1. Al1 Co2 Ir1 (P4/mmm, #123): BLYP (remark: another spin order may be lower) total moment μ_tot 2.47 μB per formula unit
2. In2 K3 O6 Pd1 (C2/m, #12): r2SCAN meta-GGA net magnetic moment 0.00 μB/formula unit
3. Ba2ZnBi2 (Ibam): r2SCAN meta-GGA magnetic moment 0.00 μB/formula unit
4. Ni1 Si3 Sm1 (Cmmm, #65): r2SCAN meta-GGA (remark: 4f moments left out) magnetic moment 0.00 μB per formula unit
5. LaCuSnH (P-3m1): r2SCAN meta-GGA magnetic moment per formula unit 0.00 μB
6. Fe6 Pd1 Pt1 (P4/mmm, #123): r2SCAN meta-GGA (remark: another spin order may be lower) magnetic moment 18.92 μB/formula unit
7. Re1 Sc1 Ti1 (I4mm, #107): r2SCAN meta-GGA total spin moment 0.00 μB/formula unit
8. B4 Ce2 Co9 U4 (P6/mmm, #191): r2SCAN meta-GGA (remark: the magnetic order is undecided) net magnetic moment 0.32 μB per formula unit
9. Ti2VO4 (P-1): r2SCAN+U (remark: the magnetic order is undecided) net moment per formula unit 5.00 μB
10. Al8 Co3 Cu3 Pt2 (Pmm2, #25): DFT (PBEsol) (remark: another spin order may be lower) magnetic moment 1.07 μB/formula unit
11. RbF3 (R-3m): PBE0 total magnetic moment 0.00 μB/formula unit
12. Ca1 F5 Sb1 (Cc, #9): r2SCAN meta-GGA total magnetic moment 0.00 μB per formula unit
13. TaCoAl2 (P4/mmm): RPBE (remark: doubtful) magnetic moment 0.43 μB per formula unit
14. Ba3Fe2O8 (R-3m): WC (remark: another spin order may be lower) net magnetic moment 5.97 μB/formula unit
15. O3 Ti1 V1 (R-3, #148): r2SCAN meta-GGA magnetic moment 0.00 μB per formula unit
16. CoNbO4 (P2/c): r2SCAN meta-GGA net moment per formula unit 0.00 μB
17. Yb2Ni7 (R-3m): r2SCAN meta-GGA net magnetisation per formula unit 3.25 μB
18. Cr5 O16 P4 (P-1, #2): r2SCAN+U+rVV10 (remark: the magnetic order is undecided) net magnetisation per formula unit 4.0 μB
19. Cr1 Mn1 Rh2 (Cmmm, #65): r2SCAN meta-GGA total spin moment 0.00 μB/formula unit
20. Mn1 Te2 (R-3m, #166): r2SCAN meta-GGA net magnetic moment 3.15 μB per formula unit
21. Al5 Co4 Ta1 (P4/mmm, #123): r2SCAN meta-GGA total magnetic moment 0.00 μB/formula unit
22. Al2 Sc1 (P63/mmc, #194): r2SCAN meta-GGA total spin moment 0.00 μB/formula unit
23. MoFe5 (C2/m): DFT (PBEsol) (remark: another spin order may be lower) total moment μ_tot 10.09 μB per formula unit
24. Cl5 Pd1 Rb2 Tl1 (Pmma, #51): r2SCAN meta-GGA net magnetisation per formula unit 0.00 μB